Computed values

formula & symmetry & functional & band centre from the valence band top (filled shells, Te 5p) [eV] \\
\hline
NaSr2PuTe4 & P2/m & r2SCAN+rVV10 & -1.74 \\